Calculated properties

CoRuSc6 (space group I4/mmm, No. 139); r2SCAN; ⟨q_Bader⟩(Sc) 0.76 e; ⟨q_Bader⟩(Co) -1.86 e; ⟨q_Bader⟩(Ru) -2.71 e